{"formula": "Mg2HfZrN4", "sg": "P2/m", "xc": "DFT (r2SCAN)", "E_above_hull [meV atom⁻¹]": 13, "energy of cohesion [eV atom⁻¹]": 5.96, "mass per unit volume [g/cm^3]": 6.85, "ΔEf with SOC [eV atom⁻¹]": -1.631}
{"formula": "CK₂Mn₃O₁₁V₂", "sg": "P6₃/m", "xc": "r2SCAN+U", "E_above_hull [meV atom⁻¹]": 0.0, "mass per unit volume [g/cm^3]": 3.40}
{"formula": "O₆Pb₂RaSr", "sg": "Pmc2₁", "xc": "DFT (r2SCAN)", "E_above_hull [meV atom⁻¹]": 20, "energy of cohesion [eV atom⁻¹]": 4.47, "mass per unit volume [g/cm^3]": 8.76, "ΔEf with SOC [eV atom⁻¹]": -1.820}
{"formula": "I₆KNa₅", "sg": "C2/m", "xc": "r2SCAN+rVV10", "E_above_hull [meV atom⁻¹]": 9, "energy of cohesion [eV atom⁻¹]": 2.78, "mass per unit volume [g/cm^3]": 3.68, "ΔEf with SOC [eV atom⁻¹]": -1.485}
{"formula": "CeH₂I₃", "sg": "P1̄", "xc": "r2SCAN+rVV10", "E_above_hull [meV atom⁻¹]": 75, "energy of cohesion [eV atom⁻¹]": 3.27, "mass per unit volume [g/cm^3]": 3.97, "ΔEf with SOC [eV atom⁻¹]": -1.024}
{"formula": "LiNa₃O₆Zr₂", "sg": "C2/m", "xc": "DFT (r2SCAN)", "E_above_hull [meV atom⁻¹]": 5, "energy of cohesion [eV atom⁻¹]": 5.61, "mass per unit volume [g/cm^3]": 4.12}
{"formula": "Be₂SSe", "sg": "I4̄2d", "xc": "DFT (r2SCAN)", "E_above_hull [meV atom⁻¹]": 10, "energy of cohesion [eV atom⁻¹]": 4.34, "mass per unit volume [g/cm^3]": 3.40}
{"formula": "B₂S₄Sr", "sg": "R3̄", "xc": "DFT (r2SCAN)", "E_above_hull [meV atom⁻¹]": 13, "energy of cohesion [eV atom⁻¹]": 4.80, "mass per unit volume [g/cm^3]": 2.49}